First-principles data

- GeNiTi [Pnma, #62]: DFT (r2SCAN) mean Bader effective charge QB of Ti 1.41 e, mean Bader effective charge QB of Ni -0.48 e, mean Bader effective charge QB of Ge -0.93 e
- C11H6As2Fe3O9 [Cmc2_1, #36]: r2SCAN+rVV10 mean Bader effective charge QB of Fe 0.64 e, mean Bader effective charge QB of H 0.08 e, mean Bader effective charge QB of C 0.73 e, mean Bader effective charge QB of As 0.18 e, mean Bader effective charge QB of O -1.20 e
- KGd(SO4)2 [P-1]: DFT (r2SCAN) mean Bader effective charge QB of K 0.90 e, mean Bader effective charge QB of Gd 2.34 e, mean Bader effective charge QB of S 4.10 e, mean Bader effective charge QB of O -1.43 e
- CsNa2BSe3 [Pmmn]: r2SCAN+rVV10 mean Bader effective charge QB of Cs 0.80 e, mean Bader effective charge QB of Na 0.85 e, mean Bader effective charge QB of B 0.96 e, mean Bader effective charge QB of Se -1.15 e
- AgMg5Y6 [Cmmm, #65]: DFT (r2SCAN) mean Bader effective charge QB of Y 1.12 e, mean Bader effective charge QB of Mg -0.90 e, mean Bader effective charge QB of Ag -2.21 e
- In12Mg3Zn [P4/mmm, #123]: DFT (r2SCAN) mean Bader effective charge QB of Mg 1.44 e, mean Bader effective charge QB of Zn -0.06 e, mean Bader effective charge QB of In -0.35 e
- Co2FePt6 [C2/m, #12]: DFT (r2SCAN) mean Bader effective charge QB of Fe 0.91 e, mean Bader effective charge QB of Co 0.63 e, mean Bader effective charge QB of Pt -0.36 e
- C2ReSm2 [Pnma, #62]: DFT (r2SCAN) mean Bader effective charge QB of Sm 1.55 e, mean Bader effective charge QB of Re 0.15 e, mean Bader effective charge QB of C -1.63 e
- MnZn5 [Cm, #8]: DFT (r2SCAN) mean Bader effective charge QB of Mn 0.37 e, mean Bader effective charge QB of Zn -0.07 e
- Rb2AgPbBr5 [Cmc21]: r2SCAN+rVV10 mean Bader effective charge QB of Rb 0.84 e, mean Bader effective charge QB of Ag 0.46 e, mean Bader effective charge QB of Pb 1.19 e, mean Bader effective charge QB of Br -0.67 e
- Sr6Zn5Al [Cmmm]: DFT (r2SCAN) mean Bader effective charge QB of Sr 1.24 e, mean Bader effective charge QB of Zn -1.19 e, mean Bader effective charge QB of Al -1.46 e
- SrScAsH2 [Cmcm]: DFT (r2SCAN) mean Bader effective charge QB of Sr 1.48 e, mean Bader effective charge QB of Sc 1.72 e, mean Bader effective charge QB of As -1.73 e, mean Bader effective charge QB of H -0.73 e
- Mn4(C2O4)(PO4)2·2H2O [P2_1/c, #14]: r2SCAN+U+rVV10 mean Bader effective charge QB of Mn 1.60 e, mean Bader effective charge QB of H 0.64 e, mean Bader effective charge QB of C 1.75 e, mean Bader effective charge QB of P 3.87 e, mean Bader effective charge QB of O -1.44 e
- NbNiRuZn [I-4m2, #119]: DFT (r2SCAN) mean Bader effective charge QB of Nb 1.23 e, mean Bader effective charge QB of Ni -0.44 e, mean Bader effective charge QB of Ru -0.89 e, mean Bader effective charge QB of Zn 0.09 e
- BaCoO6SrW [R3m, #160]: r2SCAN+U mean Bader effective charge QB of Ba 1.60 e, mean Bader effective charge QB of Sr 1.66 e, mean Bader effective charge QB of Co 1.45 e, mean Bader effective charge QB of W 3.15 e, mean Bader effective charge QB of O -1.31 e
- CuCr4TiSe8 [F-43m]: DFT (r2SCAN) mean Bader effective charge QB of Cu 0.48 e, mean Bader effective charge QB of Cr 1.25 e, mean Bader effective charge QB of Ti 1.58 e, mean Bader effective charge QB of Se -0.88 e
- Ca8AuAs5 [I-4]: r2SCAN+rVV10 mean Bader effective charge QB of Ca 1.39 e, mean Bader effective charge QB of Au -1.15 e, mean Bader effective charge QB of As -2.00 e
- ZrAuGaSn [Pmmm]: DFT (r2SCAN) mean Bader effective charge QB of Zr 1.40 e, mean Bader effective charge QB of Au -1.07 e, mean Bader effective charge QB of Ga -0.25 e, mean Bader effective charge QB of Sn -0.09 e
- C24H12B2N4S4 [P-1, #2]: r2SCAN+rVV10 mean Bader effective charge QB of C 0.15 e, mean Bader effective charge QB of H 0.09 e, mean Bader effective charge QB of B 1.16 e, mean Bader effective charge QB of N -1.23 e, mean Bader effective charge QB of S -0.50 e
- CuLa2 [Cmcm, #63]: DFT (r2SCAN) mean Bader effective charge QB of La 0.68 e, mean Bader effective charge QB of Cu -1.36 e
- OS2Sb2 [P4/nmm, #129]: r2SCAN+rVV10 mean Bader effective charge QB of Sb 1.54 e, mean Bader effective charge QB of O -1.27 e, mean Bader effective charge QB of S -0.91 e
- Fe2I8NaTl [C2/m, #12]: r2SCAN+U+rVV10 mean Bader effective charge QB of Na 0.86 e, mean Bader effective charge QB of Tl 0.64 e, mean Bader effective charge QB of Fe 1.16 e, mean Bader effective charge QB of I -0.48 e
- Hf3SnTi2 [Cmmm, #65]: DFT (r2SCAN) mean Bader effective charge QB of Hf 0.22 e, mean Bader effective charge QB of Ti 0.47 e, mean Bader effective charge QB of Sn -1.59 e
- Ni6TaTi [P-6m2, #187]: DFT (r2SCAN) mean Bader effective charge QB of Ti 1.50 e, mean Bader effective charge QB of Ta 1.35 e, mean Bader effective charge QB of Ni -0.47 e
- ZnNiO2 [R-3m]: r2SCAN+U mean Bader effective charge QB of Zn 1.35 e, mean Bader effective charge QB of Ni 1.29 e, mean Bader effective charge QB of O -1.32 e
- K2CaZrSe4 [P2/m]: r2SCAN+rVV10 mean Bader effective charge QB of K 0.79 e, mean Bader effective charge QB of Ca 1.48 e, mean Bader effective charge QB of Zr 2.10 e, mean Bader effective charge QB of Se -1.29 e
- CeCm4N5 [R-3m, #166]: DFT (r2SCAN) mean Bader effective charge QB of Ce 1.83 e, average Bader charge of Cm 1.73 e, mean Bader effective charge QB of N -1.75 e
- Ca3N4W [Pmn2_1, #31]: DFT (r2SCAN) mean Bader effective charge QB of Ca 1.48 e, mean Bader effective charge QB of W 2.39 e, mean Bader effective charge QB of N -1.71 e
- C17H18O3 [P-1, #2]: r2SCAN+rVV10 mean Bader effective charge QB of C 0.16 e, mean Bader effective charge QB of H 0.05 e, mean Bader effective charge QB of O -1.18 e
- CsMoO8P2 [P2_1/c, #14]: r2SCAN+U mean Bader effective charge QB of Cs 0.93 e, mean Bader effective charge QB of Mo 2.71 e, mean Bader effective charge QB of P 3.88 e, mean Bader effective charge QB of O -1.43 e
- C14H8Cl2 [P-1, #2]: r2SCAN+rVV10 mean Bader effective charge QB of C 0.00 e, mean Bader effective charge QB of H 0.06 e, mean Bader effective charge QB of Cl -0.25 e
- Eu2MoO6Sc [P2_1/c, #14]: r2SCAN+U mean Bader effective charge QB of Eu 1.86 e, mean Bader effective charge QB of Sc 2.07 e, mean Bader effective charge QB of Mo 2.32 e, mean Bader effective charge QB of O -1.35 e